Simulation summary

| Crystal | Space group | Theory | Remark | Result |
|---|---|---|---|---|
| KLiBe2Sb2 | P-3m1 | mBEEF | - | cell volume V 132.0 Å³; number of atoms in the cell 6 |
| SrCa2Zn2 | Cmmm | r2SCAN | - | volume of the conventional unit cell (10 atoms) 317.6 Å³ |
| AuCuAl4 | Cmme | PET-MAD-S 1.6 (machine-learned potential) | - | unit cell volume (Z = 4) 383.1 Å³; volume per atom 15.96 Å³ |
| half-Heusler MgCuSb | - | SCAN | - | conventional cell volume (12 atoms) 232.5 Å³; volume per atom 19.37 Å³ |
| PdPt5B2 | Immm | HISS | - | cell volume V 212.1 Å³; number of atoms in the cell 16 |
| NiAs-type baria | - | r2SCAN+rVV10 | - | cell volume (Z = 2) 80.88 Å³; volume per atom 20.22 Å³ |
| RuCoNi2Al6 | P3m1 | SevenNet-0 (machine-learned potential) | - | volume of the conventional unit cell (10 atoms) 142.0 Å³ |
| dipotassium disulfide (KS) | P63/mmc | optPBE-vdW | - | cell volume V (8 atoms) 242.5 Å³; volume per atom 30.32 Å³ |
| GaGe2Sb | I-42d | PBEsol | - | unit cell volume 413.9 Å³; number of formula units Z 4 |
| TaSn2S6 | R-3 | HSE06+D3(BJ) | - | volume of the unit cell (hexagonal axes) 575.2 Å³; number of atoms in the cell 27 |
| Ca2HgGe | I4/mmm | MACE-MPA-0 (machine-learned potential) | doubtful | cell volume V 205.1 Å³; number of formula units Z 2; volume per atom 25.64 Å³ |
| Sc3Ga | I4/mmm | AM05 | - | unit-cell volume 163.3 Å³; number of formula units Z 2 |
| HfMo2O5 | Pc | r2SCAN | - | cell volume (80 atoms) 920.0 Å³ |
| InCr4NiSe8 | F-43m | PBEsol | doubtful | unit cell volume (56 atoms) 1131 Å³; volume per atom 20.19 Å³ |
| SrAg2GeS3Se | P21 | PET-OMat-S (machine-learned potential) | - | cell volume V 387.1 Å³; number of formula units Z 2 |
| Ga2NP | P3m1 | CHGNet 0.3.0 (machine-learned potential) | - | unit cell volume (Z = 1) 64.82 Å³ |